First-principles data

Ba3Zn2P4 in C2/m, at 600 K
functional: r2SCAN+rVV10
phonon frequency below which 50% of the heat is carried: 42 cm⁻¹
phonon frequency below which 90% of the heat is carried: 99 cm⁻¹

Hg2SnSiP4 in I-4, at 600 K
functional: r2SCAN
phonon frequency below which 50% of the heat is carried: 25 cm⁻¹
phonon frequency below which 90% of the heat is carried: 108 cm⁻¹

Bi2Mg4O9 in P-3c1, at 600 K
functional: r2SCAN
phonon frequency below which 50% of the heat is carried: 62 cm⁻¹
phonon frequency below which 90% of the heat is carried: 108 cm⁻¹

rhodium tetrafluoride (RhF4) in Fdd2, at 300 K
functional: r2SCAN
phonon frequency below which 50% of the heat is carried: 48 cm⁻¹
phonon frequency below which 90% of the heat is carried: 101 cm⁻¹

Cu3MoS4 in P-43m, at 300 K
functional: r2SCAN
phonon frequency below which 50% of the heat is carried: 37 cm⁻¹
phonon frequency below which 90% of the heat is carried: 77 cm⁻¹

SrSiF in R-3m, at 600 K
functional: r2SCAN
phonon frequency below which 50% of the heat is carried: 62 cm⁻¹
phonon frequency below which 90% of the heat is carried: 176 cm⁻¹

Ba2Sn3S8 in C2/m, at 600 K
functional: r2SCAN+rVV10
phonon frequency below which 50% of the heat is carried: 32 cm⁻¹
phonon frequency below which 90% of the heat is carried: 92 cm⁻¹

InGeNbO6 in P4_2nm, at 600 K
functional: r2SCAN
phonon frequency below which 50% of the heat is carried: 80 cm⁻¹
phonon frequency below which 90% of the heat is carried: 228 cm⁻¹

Tb2SnS5 in Pbam, at 600 K
functional: r2SCAN
phonon frequency below which 50% of the heat is carried: 50 cm⁻¹
phonon frequency below which 90% of the heat is carried: 147 cm⁻¹

TlLuSe2 in R-3m, at 300 K
functional: r2SCAN+rVV10
phonon frequency below which 50% of the heat is carried: 41 cm⁻¹
phonon frequency below which 90% of the heat is carried: 145 cm⁻¹

Lu2GeO5 in P2_1/c, at 600 K
functional: r2SCAN
phonon frequency below which 50% of the heat is carried: 43 cm⁻¹
phonon frequency below which 90% of the heat is carried: 153 cm⁻¹

FeHfSbO6 in P4_2nm, at 300 K
functional: r2SCAN+U
phonon frequency below which 50% of the heat is carried: 71 cm⁻¹
phonon frequency below which 90% of the heat is carried: 194 cm⁻¹

hexagonal Pd2Ge in P-62m, at 300 K
functional: r2SCAN
phonon frequency below which 50% of the heat is carried: 43 cm⁻¹
phonon frequency below which 90% of the heat is carried: 144 cm⁻¹

CsCaP3O9 in Pnma, at 300 K
functional: r2SCAN
phonon frequency below which 90% of the heat is carried: 345 cm⁻¹

Sr8Fe2Ru2O13 in C2/m, at 600 K
functional: r2SCAN+U
phonon frequency below which 50% of the heat is carried: 63 cm⁻¹
phonon frequency below which 90% of the heat is carried: 196 cm⁻¹

YScO2(O2) in Cm, at 600 K
functional: r2SCAN
phonon frequency below which 50% of the heat is carried: 98 cm⁻¹
phonon frequency below which 90% of the heat is carried: 226 cm⁻¹

Ba3YIrO6 in R-3c, at 300 K
functional: r2SCAN
phonon frequency below which 50% of the heat is carried: 61 cm⁻¹
phonon frequency below which 90% of the heat is carried: 158 cm⁻¹

InGaSb2 in I-42d, at 300 K
functional: r2SCAN+rVV10
phonon frequency below which 50% of the heat is carried: 28 cm⁻¹
phonon frequency below which 90% of the heat is carried: 73 cm⁻¹

CoV3O8 in P1, at 300 K
functional: r2SCAN+U
phonon frequency below which 50% of the heat is carried: 67 cm⁻¹
phonon frequency below which 90% of the heat is carried: 215 cm⁻¹

Ba2Mg2P3 in C2/m, at 300 K
functional: r2SCAN+rVV10
phonon frequency below which 50% of the heat is carried: 42 cm⁻¹
phonon frequency below which 90% of the heat is carried: 159 cm⁻¹

B2S2O9 in C2, at 600 K
functional: r2SCAN+rVV10
phonon frequency below which 50% of the heat is carried: 127 cm⁻¹
phonon frequency below which 90% of the heat is carried: 490 cm⁻¹

Ag3P11 in Cm, at 600 K
functional: r2SCAN
phonon frequency below which 50% of the heat is carried: 29 cm⁻¹
phonon frequency below which 90% of the heat is carried: 139 cm⁻¹

CuAlSnSe4 in I-4, at 300 K
functional: r2SCAN+rVV10
phonon frequency below which 50% of the heat is carried: 33 cm⁻¹
phonon frequency below which 90% of the heat is carried: 59 cm⁻¹

Sr3FeN3 in P6_3/m, at 300 K
functional: r2SCAN
phonon frequency below which 50% of the heat is carried: 44 cm⁻¹
phonon frequency below which 90% of the heat is carried: 118 cm⁻¹